{"compound": "tetragonal Co2Ge2Y(100)", "space_group": "P4/nmm", "system": "4.0 Å thick film", "method": "hybrid DFT (HSE06)", "calculated bandgap energy [eV]": 0.00}
{"compound": "amorphous Pb50Ta50 oxide", "method": "r²SCAN+rVV10", "remark": "a learned potential made the glass", "clamped-ion relative permittivity": 4.43, "static dielectric constant": 22.7}
{"compound": "tetragonal AgCu3Sc4", "space_group": "P4/mmm", "method": "DFT (r2SCAN)", "mean atoms-in-molecules (AIM) charge on Sc [e]": 1.50, "mean atoms-in-molecules (AIM) charge on Cu [e]": -1.53, "mean atoms-in-molecules (AIM) charge on Ag [e]": -1.42}
{"compound": "tetragonal Ge2NiRhY", "space_group": "P4/nmm", "method": "DFT (r2SCAN)", "lightness in the CIE L*a*b* color space": 76, "colour parameter a*": -3, "CIELAB b* (+ yellow, − blue)": 1, "chroma C*": 3}
{"compound": "tetragonal Bi2O2S", "space_group": "I4/mmm", "method": "hybrid DFT (HSE06)", "calculated smallest direct band-gap energy Eg,dir [eV]": 2.36, "calculated fundamental gap including spin–orbit effects [eV]": 1.27, "calculated lowest direct bandgap including spin-orbit interaction [eV]": 2.05}
{"compound": "Al2O3", "system": "Y migration by the vacancy mechanism, corundum, on Al's site, paired with a vacancy of Al, charge -3", "method": "DFT (r2SCAN)", "remark": "this method missed its lab check", "ΔEm for three-dimensional migration [eV]": 2.45}
{"compound": "Mg14CoMnO16", "space_group": "P4/mmm", "method": "r²SCAN+U", "stiffness coefficient c11 [GPa]": 301, "stiffness coefficient c12 [GPa]": 101, "stiffness coefficient c13 [GPa]": 100, "stiffness coefficient c33 [GPa]": 303, "stiffness coefficient c44 [GPa]": 144, "stiffness coefficient c66 [GPa]": 144}
{"compound": "Y3InO6", "space_group": "Cmc21", "system": "at 600 K", "method": "DFT (r2SCAN)", "frequency at which the normalised accumulated lattice thermal conductivity reaches 50% [cm-1]": 73, "frequency at which the normalised accumulated lattice thermal conductivity reaches 90% [cm-1]": 263}
{"compound": "α-O5SV", "method": "r²SCAN+U+rVV10", "maximum phonon frequency [cm-1]": 1239, "highest LO phonon frequency at Γ [cm-1]": 1235, "centroid of the phonon DOS [cm-1]": 520, "Debye temp. (from avg. phonon frequency) [K]": 998, "widest phononic band gap [cm-1]": 219, "ZPE [meV per atom]": 96.7}
{"compound": "rhombohedral Bi2SSe2", "space_group": "R-3m", "method": "r²SCAN+rVV10", "phonon free energy Fph(50 K) [meV per atom]": 20, "phonon free energy Fph(100 K) [meV per atom]": 13, "phonon free energy Fph(200 K) [meV per atom]": -15, "phonon free energy Fph(298 K) [meV per atom]": -55, "phonon free energy Fph(600 K) [meV per atom]": -221, "phonon free energy Fph(1000 K) [meV per atom]": -501}
{"compound": "klebelsbergite (H2O10SSb4)", "method": "DFT (r2SCAN)", "minimum oxygen–hydrogen bond distance d_min [Å]": 0.97, "minimum oxygen–sulfur bond distance d_min [Å]": 1.47, "minimum antimony–oxygen bond distance d_min [Å]": 1.96}
{"compound": "SrAu3Sb2", "space_group": "P-1", "method": "hybrid DFT (HSE06)", "calculated bandgap energy [eV]": 0.00}
{"compound": "Ti6AlAs2", "space_group": "P-62m", "method": "DFT (r2SCAN)", "lightness in the CIE L*a*b* color space": 74, "colour parameter a*": 12, "CIELAB b* (+ yellow, − blue)": -2, "chroma C*": 12}
{"compound": "SrPtO3", "space_group": "P63mc", "method": "DFT (r2SCAN)", "electron effective mass m* [m_e]": 2.70}
{"compound": "cubic AuHf3N", "space_group": "Pm-3m", "system": "biaxially strained by +1% in the (110) plane", "method": "DFT (PBEsol)", "mean density of states in a window of roughly ±0.2 eV centred on EF [states/eV per atom]": 0.535, "E(ε) − E(0) [meV per atom]": 3.013, "average in-plane normal stress (+ tensile, − compressive) [GPa]": 3.061}
{"compound": "Ba2Cu4Sb3As", "space_group": "P-4m2", "method": "DFT (r2SCAN)", "G [GPa]": 30.4, "Young's modulus [GPa]": 78.9, "negative ratio of transverse to axial strain": 0.30, "crystal density [g cm⁻³]": 7.07, "bulk modulus B [GPa]": 65.6, "universal anisotropy factor AU": 0.11}
{"compound": "orthorhombic NSbTi3", "space_group": "Cmcm", "method": "DFT (r2SCAN)", "unscreened free-electron (Drude) plasma energy [eV]": 2.48, "smallest principal value of unscreened ħω_p [eV]": 1.77, "position of the lowest plasmon resonance [eV]": 17.65, "localized surface plasmon resonance quality factor −ε1/ε2 at 633 nm": 0.07, "αs (opaque sample) [%]": 44, "visible transmittance T_vis at a film thickness of 10 nm [%]": 28}
{"compound": "ScIrPt2", "space_group": "P4/mmm", "method": "DFT (r2SCAN)", "mean atoms-in-molecules (AIM) charge on Sc [e]": 1.68, "mean atoms-in-molecules (AIM) charge on Ir [e]": -0.50, "mean atoms-in-molecules (AIM) charge on Pt [e]": -0.59}
{"compound": "tetragonal AgAuCuPSe4", "space_group": "I-4", "method": "hybrid DFT (HSE06)", "ΔEf [eV/atom]": -0.15}
{"compound": "monoclinic Bi2CoO6Sn", "space_group": "P21/c", "method": "r²SCAN+U", "Sn rms displacement from equilibrium along a, ⟨u_a²⟩^(1/2), at 298 K [Å]": 0.065, "root-mean-square displacement of tin atoms along b at 298 K [Å]": 0.065, "Sn c-axis RMS displacement at 298 K [Å]": 0.062, "O rms displacement from equilibrium along a, ⟨u_a²⟩^(1/2), at 298 K [Å]": 0.091, "root-mean-square displacement of oxygen atoms along b at 298 K [Å]": 0.096, "O c-axis RMS displacement at 298 K [Å]": 0.099}
{"compound": "monoclinic Br2INd", "space_group": "C2/m", "method": "r²SCAN+rVV10", "remark": "4f levels left out", "calculated bandgap energy [eV]": 3.37}
{"compound": "Ba2As6O11", "space_group": "P1", "system": "holes", "method": "HSE06 + SOC", "peak thermoelectric power factor per relaxation time at 300 K [×10¹⁰ W/(m K² s)]": 5.6, "peak thermoelectric power factor per relaxation time at 600 K [×10¹⁰ W/(m K² s)]": 6.7, "peak thermoelectric power factor per relaxation time at 900 K [×10¹⁰ W/(m K² s)]": 7.0}
{"compound": "VSnS4", "space_group": "Pmn21", "system": "sheet, 1 layer", "method": "r²SCAN+rVV10", "cleavage energy [J/m²]": 0.31}
{"compound": "monoclinic CoFeP4", "space_group": "P2/m", "method": "DFT (r2SCAN)", "density of states at the Fermi level [per eV per atom]": 0.13}
{"compound": "orthorhombic AlCr5", "space_group": "Cmmm", "method": "DFT (r2SCAN)", "cell volume per atom [Å^3/atom]": 13.3}
{"compound": "orthorhombic AlNi3Y4", "space_group": "Pmm2", "method": "DFT (r2SCAN)", "stiffness coefficient c11 [GPa]": 88.5, "stiffness coefficient c12 [GPa]": 63.2, "stiffness coefficient c13 [GPa]": 58.6, "stiffness coefficient c22 [GPa]": 99.7, "stiffness coefficient c23 [GPa]": 66.1, "stiffness coefficient c33 [GPa]": 98.7}
{"compound": "double perovskite LuNbO6Sr2", "method": "DFT (r2SCAN)", "⟨V_Bader⟩(Sr) [Å³]": 16.4, "⟨V_Bader⟩(Lu) [Å³]": 11.5, "⟨V_Bader⟩(Nb) [Å³]": 8.8, "⟨V_Bader⟩(O) [Å³]": 14.1}
{"compound": "Zr5Co", "space_group": "P4/mmm", "system": "+3% shear strain between [100] and [001]", "method": "EAM (force field)", "min. optical phonon freq. at Γ (imag. as negative) [cm-1]": 74.46}
{"compound": "trigonal Br6SrTbTl", "space_group": "P-31c", "method": "hybrid DFT (HSE06)", "remark": "4f levels left out", "calculated bandgap energy [eV]": 4.55}
{"compound": "NbAs", "space_group": "I41md", "system": "+1.2% biaxial strain in the (100) plane", "method": "DFT (PBEsol)", "min. optical phonon freq. at Γ (imag. as negative) [cm-1]": 146.4}
{"compound": "monoclinic Br8InPuTl2", "space_group": "P2/m", "method": "r²SCAN+rVV10 shifted to the HSE06 gap", "long-wavelength limit of the optical refractive index n∞": 1.92, "electronic part of the relative permittivity (εel)": 3.69, "refractive index at a wavelength of 589 nm": 1.97, "Δn(λ → ∞)": 0.126, "refractive-index anisotropy at 589 nm": 0.146, "Abbe's number": 24}
{"compound": "orthorhombic Sc5YZn6", "space_group": "Immm", "method": "DFT (r2SCAN)", "Y 4d contribution to N(EF) in states per eV per Y atom": 1.25, "Sc 3d contribution to N(EF) in states per eV per Sc atom": 1.22, "Zn 3d contribution to N(EF) in states per eV per Zn atom": 0.020}